| formula | space group | functional | result |
|---|---|---|---|
| HoCo₃B₂ | P6/mmm, hexagonal | r²SCAN | nearest neighbours (Co–B) 2.06 Å; nearest neighbours (Ho–B) 2.89 Å |
| MnFe₃ | I4/mmm, tetragonal | r²SCAN | nearest neighbours (Fe–Fe) 2.52 Å; nearest neighbours (Mn–Fe) 2.54 Å |
| KCe2Se4 | Imma | r2SCAN+rVV10 | nearest neighbours (Ce–Se) 2.91 Å; nearest neighbours (K–Se) 3.22 Å |
| Y₂GaSi₂ | C2/m, monoclinic | r²SCAN | nearest neighbours (Si–Si) 2.30 Å; nearest neighbours (Ga–Si) 2.41 Å; nearest neighbours (Y–Si) 2.90 Å |
| Ba₂MgFe₂B₂P₄O₁₈ | P1, triclinic | r2SCAN+U | nearest neighbours (B–O) 1.29 Å; nearest neighbours (P–O) 1.51 Å; nearest neighbours (Fe–O) 1.91 Å; nearest neighbours (Mg–O) 1.93 Å; nearest neighbours (Ba–O) 2.64 Å |
| PdGeRuO₆ | P4₂nm, tetragonal | r²SCAN | nearest neighbours (Ge–O) 1.89 Å; nearest neighbours (Ru–O) 1.95 Å; nearest neighbours (Pd–O) 1.99 Å |
| Cs₃K₃GeI₈ | R3̄m, rhombohedral | r2SCAN+rVV10 | nearest neighbours (Ge–I) 3.06 Å; nearest neighbours (K–I) 3.48 Å; nearest neighbours (Cs–I) 3.77 Å |
| LaYCu | I4mm, tetragonal | r²SCAN | nearest neighbours (Y–Cu) 2.92 Å; nearest neighbours (La–Cu) 3.20 Å |
| Mg₅Al₂ | C2/m, monoclinic | r²SCAN | nearest neighbours (Al–Al) 2.97 Å; nearest neighbours (Mg–Mg) 2.99 Å |
| C24H32CdN4O14S2 | P-1 | r2SCAN+rVV10 | nearest neighbours (H–O) 0.97 Å; nearest neighbours (N–H) 1.02 Å; nearest neighbours (H–C) 1.08 Å; nearest neighbours (C–O) 1.24 Å; nearest neighbours (N–C) 1.33 Å; nearest neighbours (C–C) 1.38 Å |
| BaSn₂Bi₂ | R3̄m, rhombohedral | r2SCAN+rVV10 | nearest neighbours (Sn–Bi) 3.05 Å; nearest neighbours (Ba–Bi) 3.52 Å |
| La6Ru2Zn | C2/m | r²SCAN | nearest neighbours (La–Ru) 2.76 Å; nearest neighbours (La–Zn) 3.14 Å |
| Fr₂Rb₂CdSb₂ | R3̄m, rhombohedral | r2SCAN+rVV10 | nearest neighbours (Cd–Sb) 2.65 Å; nearest neighbours (Rb–Sb) 3.83 Å; nearest neighbours (Fr–Sb) 3.93 Å |
| Ti₃Nb₂Al₃ | Immm, orthorhombic | r²SCAN | nearest neighbours (Ti–Ti) 2.77 Å; nearest neighbours (Ti–Al) 2.82 Å; nearest neighbours (Nb–Nb) 2.83 Å |
| Hf₂TiNiIr₂Al₃ | Amm2, orthorhombic | r²SCAN | nearest neighbours (Ni–Al) 2.43 Å; nearest neighbours (Ir–Al) 2.67 Å; nearest neighbours (Ti–Ir) 2.68 Å; nearest neighbours (Hf–Ir) 2.74 Å |
| TaNb3Cr8 | P3m1 | r²SCAN | nearest neighbours (Cr–Cr) 2.40 Å; nearest neighbours (Nb–Cr) 2.84 Å; nearest neighbours (Ta–Cr) 2.84 Å |
| Ca₂Ni₃PdGe₄ | P4̄m2, tetragonal | r²SCAN | nearest neighbours (Ni–Ge) 2.36 Å; nearest neighbours (Pd–Ge) 2.46 Å; nearest neighbours (Ca–Ge) 3.14 Å |
| Ba2PtIn | Cm | r2SCAN+rVV10 | nearest neighbours (Pt–In) 2.74 Å; nearest neighbours (Ba–Pt) 3.26 Å |
| BaLaMgRuO₆ | I4̄, tetragonal | r²SCAN | nearest neighbours (Ru–O) 1.96 Å; nearest neighbours (Mg–O) 2.07 Å; nearest neighbours (La–O) 2.51 Å; nearest neighbours (Ba–O) 2.70 Å |
| Sc₈Zn | I4/mmm, tetragonal | r²SCAN | nearest neighbours (Sc–Sc) 3.11 Å; nearest neighbours (Sc–Zn) 3.16 Å |
| RbInTe₂ | I4/mcm, tetragonal | r2SCAN+rVV10 | nearest neighbours (In–Te) 2.83 Å; nearest neighbours (Rb–Rb) 3.69 Å |
| Er₂GeCl₂ | P3̄m1, trigonal | r2SCAN+rVV10 | nearest neighbours (Er–Cl) 2.78 Å; nearest neighbours (Er–Ge) 2.80 Å |
| PaMo₆S₈ | R3̄, rhombohedral | r²SCAN | nearest neighbours (Mo–S) 2.41 Å; nearest neighbours (Pa–S) 2.73 Å |
| Au4SnSb3 | Imm2 | r²SCAN | nearest neighbours (Au–Au) 2.78 Å; nearest neighbours (Au–Sb) 2.88 Å; nearest neighbours (Au–Sn) 2.89 Å |